First-principles data

CrFe2ZnN [P4/mmm, No. 123] by optB88-vdW → conventional cell volume 54.95 Å³, number of atoms in the cell 5, volume per atom 10.99 Å³
CaIn2P2 [P63/mmc, No. 194] by r2SCAN → conventional cell volume (10 atoms) 248.1 Å³
K2N3Br [P4/mbm, No. 127] by r2SCAN → conventional cell volume 256.2 Å³, number of atoms in the cell 12, volume per atom 21.35 Å³
orthorhombic calcium stannate by r2SCAN0 → conventional cell volume 242.4 Å³, number of atoms in the cell 20